Calculated properties

SevenNet-l3i5 (machine-learned potential) predicts that HfTiNbZn intermetallic in No. 99 has a volume of 18.1 Å³/atom.
DFT-PBEsol gives indium scandium aluminum nitride (InSc2Al4N7) in No. 160 (under biaxial strain of -1% in the (0001) plane) a volume of 12.0 Å³/atom.